Ba4Nb2TcO12 (space group R3m) was studied in DFT-r2SCAN, where its mean atomic volume equals 14.2 Å³/atom.
Within DFT-r2SCAN, La2Co3Sn (space group R-3m) is found to have a TC of 460 K, a TMF of 912 K, a Curie–Weiss θ of 912 K and a total magnon bandwidth W_mag of 591 meV.
Within r2SCAN+U, CsYPuI6 (space group P312) is found to have an energy above the convex hull of 16 meV/atom and a ρ_calc of 4.19 g/cm³.
Within DFT-r2SCAN, Ba5B4O10F2 (space group C2/c) is found to have an energy above the convex hull of 0.0 meV/atom, a cohesive energy of 6.26 eV atom⁻¹ and a ρ_calc of 4.87 g/cm³.